Simulation summary

Mg3Zn4Se7 (R3) by PET-OMat-S (machine-learned potential) -> min. optical phonon freq. at Γ (imag. as negative) 67.85 cm-1
Ag₃AsO₄ (P-43n), +3% biaxial strain in (001), no Poisson relaxation by PET-OMAD-S (machine-learned potential) -> min. optical phonon freq. at Γ (imag. as negative) -37.67 cm-1
AlZn₃Ni₄ (I4/mmm), at p = 5 GPa by r2SCAN -> min. optical phonon freq. at Γ (imag. as negative) 172.4 cm-1
Sc2As2STe5 (R3m) by r2SCAN+rVV10 -> min. optical phonon freq. at Γ (imag. as negative) 21.27 cm-1
MnFe₃Ta₂ (R-3m) by MACE-MPA-0 (machine-learned potential) -> min. optical phonon freq. at Γ (imag. as negative) 111.0 cm-1
MoSe₂ (R-3m) by rVV10 -> min. optical phonon freq. at Γ (imag. as negative) 145.5 cm-1
CuNb₄Te₈ (F-43m) by PBEsol -> min. optical phonon freq. at Γ (imag. as negative) 63.66 cm-1
MgGeO₃ ilmenite, biaxially strained by -1.5% in the (10-10) plane by PBEsol -> min. optical phonon freq. at Γ (imag. as negative) 201.6 cm-1
SrLaAsS (R3m), +5.4% shear strain between [11-20] and [0001] by PBEsol -> min. optical phonon freq. at Γ (imag. as negative) 89.68 cm-1
rock-salt TaC (Fm-3m), -1% biaxial strain in the (110) plane by r2SCAN -> min. optical phonon freq. at Γ (imag. as negative) 541.4 cm-1
Li2HfBr6 (P-31m) by vdW-DF -> min. optical phonon freq. at Γ (imag. as negative) 56.03 cm-1
TiTaN₂ (P31m) by PBEsol -> min. optical phonon freq. at Γ (imag. as negative) 145.9 cm-1, ab-plane electron-phonon resistivity at 300 K 56.42 μΩ·cm, c-axis resistivity due to electron-phonon scattering at 300 K 69.13 μΩ·cm, λ 0.442, 300 K electron mean free path 4.069 nm